DFT results

tetragonal Ni$_2$YB$_2$C (No. 139), (001) face, terminated by YC over B and, on the other side, terminated by B over 2 Ni / r2SCAN / average surface energy of the two slab faces 2.03 J/m^2 / mean tensile surface stress averaged over in-plane directions 0.9 N/m
orthorhombic La$_3$InO$_6$ (lanthanum indium oxide) (No. 36), temperature: 300 K / r2SCAN / κ$_L$ along a 3.0 W/(m·K) / lattice thermal conductivity along the b axis 2.6 W/(m·K) / κ$_L$ along c 3.9 W/(m·K)